Simulation summary

DFT-HSE06 predicts that Fr2SrTa2O7 (space group I4/mmm) has a theoretical Eg^dir of 4.19 eV, a theoretical band gap including spin-orbit coupling of 3.51 eV and a theoretical lowest direct bandgap including spin-orbit interaction of 4.08 eV.
DFT-HSE06 predicts that C6H2Br2ClF (space group P21/c) has a theoretical Eg^dir of 4.82 eV and a theoretical band gap including spin-orbit coupling of 4.67 eV.
DFT-HSE06 predicts that CsLiIn2Br8 (space group R32) has a theoretical Eg^dir of 3.99 eV, a theoretical band gap including spin-orbit coupling of 3.79 eV and a theoretical lowest direct bandgap including spin-orbit interaction of 3.85 eV.
DFT-HSE06 gives Rb2AgBiCl6 (space group I4/m) a theoretical Eg^dir of 3.96 eV, a theoretical band gap including spin-orbit coupling of 2.51 eV and a theoretical lowest direct bandgap including spin-orbit interaction of 2.85 eV.
r2SCAN+rVV10 gives 1T-Sc2CCl2 (space group P-3m1) a theoretical Eg^dir of 1.41 eV.
DFT-HSE06 predicts that GaAl4N5 (space group I-4m2) has a theoretical Eg^dir of 4.61 eV, a theoretical band gap including spin-orbit coupling of 4.43 eV, a density of 3.88 g/cm3 and a ΔE vs. competing phases of 25 meV per atom.
DFT-HSE06 gives Mg2ZnTeO6 (space group R3) a theoretical Eg^dir of 4.31 eV, a theoretical band gap including spin-orbit coupling of 4.17 eV and a theoretical lowest direct bandgap including spin-orbit interaction of 4.31 eV.
DFT-r2SCAN predicts that Na2Ru(NO)(NO2)4(OH)·2H2O (space group C2/m) has a theoretical Eg^dir of 2.45 eV.
DFT-HSE06 gives LiCrSnF6 (space group P312) a theoretical Eg^dir of 4.68 eV and a theoretical band gap including spin-orbit coupling of 4.28 eV.
DFT-HSE06 gives Ba5Pt2O9 (space group P321) a theoretical Eg^dir of 3.71 eV, a theoretical band gap including spin-orbit coupling of 3.56 eV and a theoretical lowest direct bandgap including spin-orbit interaction of 3.56 eV.
DFT-HSE06 predicts that Gd(SH)S (space group P21/m) has a theoretical Eg^dir of 3.09 eV.
DFT-HSE06 predicts that CaReF6 (space group R-3) has a theoretical Eg^dir of 4.25 eV.